At the r2SCAN+rVV10 level, C30H40N2O2S4 (space group P-1) shows an electric field gradient V_zz at O of -13.9 ×10²¹ V/m², a η of the EFG at O of 0.37, an absolute value of eQV_zz/h at the oxygen nucleus of 8.62 MHz, a highest NQR transition frequency for O of 2.52 MHz, an electric field gradient V_zz at N of -7.39 ×10²¹ V/m² and a η of the EFG at N of 0.18.

At the MACE-MPA-0 (machine-learned potential) level, HfMoInN (space group P-3m1) shows an incompressibility of 132 GPa.

According to r2SCAN with spin–orbit coupling, conduction electrons in BaGa2SiS6 (space group P1) has a S (900 K, doping 1e+18 cm⁻³) of -600 uV/K, a S (900 K, doping 1e+19 cm⁻³) of -404 uV/K, a S (900 K, doping 1e+20 cm⁻³) of -225 uV/K and a S (900 K, doping 1e+21 cm⁻³) of -107 uV/K.

According to r2SCAN+U, Y2NiPdO6 (space group C2/m) has a T_N of 51 K, a T_MFA of 61 K, a Weiss temperature of -56 K, a width of the magnon spectrum of 17 meV, a spin-wave velocity along the fastest direction of 10 km s⁻¹ and a min. magnon speed of 8.2 km s⁻¹.

At the r2SCAN+rVV10 shifted to the HSE06 gap level, FrCmCl4 (space group P-1) shows a principal refractive index at 589 nm (30° from b) of 1.75, a RI at 589 nm (vibration direction 40° from a) of 1.77 and a RI at 589 nm (close to the ab-plane normal) of 1.78.

At the HSE06 hybrid DFT level, the (110) surface plane of ScHfCu (space group I4mm) (8.9 Å thin film) shows a work function Φ of 3.3 eV.